Q: What does DFT (LDA) give for TiTaC2 (space group R-3m) (remark: doubtful: it includes the strain energy of another functional's geometry)?
A: The heat of formation is -0.86 eV/atom.